First-principles data

Calculations on Zn2VO3(PO4) (space group Cm, monoclinic) with r²SCAN yield a Zn-projected mean phonon frequency of 159 1/cm, a V-projected mean phonon frequency of 408 1/cm, a P-projected mean phonon frequency of 631 1/cm and an O-projected mean phonon frequency of 477 1/cm.